Computed values

compound  space group  functional  result
RbPdF6  R-3m, No. 166  PET-MAD-S 1.6 (machine-learned potential)  unit cell volume (hexagonal axes, 24 atoms) 378.4 Å³; volume per atom 15.77 Å³
BaTiPb2O6  P4mm, No. 99  MACE-MPA-0 (machine-learned potential)  volume of the conventional unit cell 153.4 Å³; number of formula units Z 1
CuGaO2 (copper gallium oxide)  I-42d, No. 122  DFT (r2SCAN)  unit cell volume (Z = 4) 189.1 Å³; volume per atom 11.82 Å³
SrAu2SnSe4  I222, No. 23  DFT-PBEsol  conventional cell volume 432.7 Å³; number of atoms in the cell 16; volume per atom 27.04 Å³
Pb2GeSn  R-3m, No. 166  PET-OMAD-S (machine-learned potential)  unit cell volume (hexagonal axes, 24 atoms) 835.2 Å³
alpha-magnesium hydride  P4_2/mnm, No. 136  DFT-PBE  unit cell volume (Z = 2) 61.04 Å³
BiAl(BO3)2  C2, No. 5  hybrid DFT (HSE06)  unit-cell volume (Z = 2) 286.8 Å³; volume per atom 14.34 Å³
kesterite-type Cu2HgSnS4  -  PET-MAD-S 1.6 (machine-learned potential)  volume of the unit cell 341.1 Å³; number of formula units Z 2